DFT results

Rb3AuI4 (space group Cmmm, no. 65) / HSE06 / theoretical smallest direct gap 3.692 eV